{"formula": "CuHg2AlS4", "sg": "I-4", "case": "temperature: 300, mass of: Hg, mass: 65.4", "xc": "Boltzmann equation in r2SCAN, with Hg's mass set to 65.4", "relative coherence contribution to the lattice thermal conductivity at 300 K (BTE, r2SCAN, one element's mass changed) [%]": 10.27, "Γ_4ph/Γ_total of heat-carrying phonons at 300 K (r2SCAN, BTE, mass of one element changed) [%]": 31.4, "phonon mean free path at 50% cumulative lattice thermal conductivity at 300 K (BTE, r2SCAN, one element's mass changed) [nm]": 71.0, "a-axis lattice thermal conductivity κ_lat at 300 K with mass substitution on one element (r2SCAN, phonon BTE) [W/m-K]": 1.59, "phonon thermal conductivity along the b axis at T = 300 K from r²SCAN Boltzmann transport calculations with the mass of one atomic species modified [W/m-K]": 1.59, "κ_ph ∥ c (300 K, phonon BTE, DFT-r2SCAN, modified mass for one element) [W/m-K]": 1.74}
{"formula": "KHf2N3", "sg": "I4/mmm, #139", "case": "temperature: 300, mass of: K, mass: 133.0", "xc": "Boltzmann equation in r2SCAN, with K's mass set to 133", "relative coherence contribution to the lattice thermal conductivity at 300 K (BTE, r2SCAN, one element's mass changed) [%]": 1.00, "Γ_4ph/Γ_total of heat-carrying phonons at 300 K (r2SCAN, BTE, mass of one element changed) [%]": 6.0, "phonon mean free path at 50% cumulative lattice thermal conductivity at 300 K (BTE, r2SCAN, one element's mass changed) [nm]": 67.7, "a-axis lattice thermal conductivity κ_lat at 300 K with mass substitution on one element (r2SCAN, phonon BTE) [W/m-K]": 21.09, "phonon thermal conductivity along the b axis at T = 300 K from r²SCAN Boltzmann transport calculations with the mass of one atomic species modified [W/m-K]": 21.09, "κ_ph ∥ c (300 K, phonon BTE, DFT-r2SCAN, modified mass for one element) [W/m-K]": 19.73}
{"formula": "3R-molybdenum disulfide", "case": "temperature: 300, mass of: Mo, mass: 140.0", "xc": "Boltzmann equation in r2SCAN+rVV10, with Mo's mass set to 140", "relative coherence contribution to the lattice thermal conductivity at 300 K (BTE, r2SCAN, one element's mass changed) [%]": 0.03, "Γ_4ph/Γ_total of heat-carrying phonons at 300 K (r2SCAN, BTE, mass of one element changed) [%]": 2.2, "phonon mean free path at 50% cumulative lattice thermal conductivity at 300 K (BTE, r2SCAN, one element's mass changed) [nm]": 177.1, "a-axis lattice thermal conductivity κ_lat at 300 K with mass substitution on one element (r2SCAN, phonon BTE) [W/m-K]": 103.85, "phonon thermal conductivity along the b axis at T = 300 K from r²SCAN Boltzmann transport calculations with the mass of one atomic species modified [W/m-K]": 103.85, "κ_ph ∥ c (300 K, phonon BTE, DFT-r2SCAN, modified mass for one element) [W/m-K]": 2.80}